Task: estimate the r2SCAN shifted to the HSE06 gap + spin-orbit coupling result for AuAlAt₄ (No. 82).
Answer: calculated excess of the optical onset over the energy gap 0.07 eV, energy at which direct absorption first reaches 10 per micrometre 2.51 eV, α_direct at λ = 589 nm 5.4 per μm and η_max of an ideal 0.5 μm thick solar cell (direct transitions only) 30.1 %

Q: What does DFT (r2SCAN) give for MgZr5Ru6 (Immm)?
A: The reflection dip wavelength λ_dip is 510 nm and the reflectance at the local minimum of the reflection spectrum is 47 %.

Q: What does DFT (r2SCAN) give for RbZn₄P₃ (rubidium zinc phosphide) (No. 123) (T/K = 300)?
A: The Λ_median of heat-carrying phonons is 16 nm, the median velocity of the phonons responsible for heat conduction is 2.1 km/s and the median lifetime of heat-carrying phonons is 6.8 ps.

Q: What does r2SCAN+U give for SrCeI₄ (strontium cerium iodide) (No. 15) (remark: without LO-TO splitting)?
A: The highest Γ-point phonon frequency is 133 cm-1.

Q: What does DFT (r2SCAN) give for TiAuGa (P63/mmc)?
A: The DOS at EF is 0.55 per eV per atom.

Task: estimate the DFT (r2SCAN) result for Ba5Mg4In4 (I4/m).
Answer: DOS at EF 0.75 per eV per atom

Task: estimate the DFT (r2SCAN) result for CuCrIrO6 (P-31c).
Answer: ΔEf -1.13 eV atom⁻¹

Q: What does r2SCAN+rVV10 give for rhombohedral Al₆Ge₅(101̄1) covered by hexagonal GaN(112̄0)?
A: The work of separation (WoS) is 1.98 J m⁻², the minimum distance across the interface d_min is 1.85 Å and the potential step due to the interface dipole is 0.0712 eV.

Task: estimate the DFT (r2SCAN) result for Ni₃Pt₂Ga₁₀ intermetallic (No. 139).
Answer: ΔEf -0.45 eV atom⁻¹

Task: estimate the DFT (r2SCAN) result for SrPd₄P₂ (strontium palladium phosphide) (No. 65).
Answer: width of the photon-energy range with hyperbolic dispersion 0.00 eV and average interband ε₂ between 800 and 2500 nm 36

Q: What does r2SCAN + spin-orbit coupling give for Co₃Ni₄Rh₂ intermetallic (No. 12)?
A: The spin-only saturation magnetization μ₀M_s is 1.23 T.

Task: estimate the r2SCAN+rVV10 result for Sb₂F₇ (No. 11).
Answer: VB1–VB2 splitting 0.00 eV